Simulation summary

[HSE06 hybrid DFT] InSnCrF₆ (P3) (remark: another spin order may be lower): net moment = 3.00 μB/formula unit
[r2SCAN meta-GGA] Ag2AlBSe4 (I-4): net moment = 0.00 μB/formula unit
[HSEsol] SrY₂Se₄ (P2/m): net moment = 0.00 μB/formula unit
[r2SCAN+rVV10] KTiF₄ (Cmcm): net moment = 0.00 μB/formula unit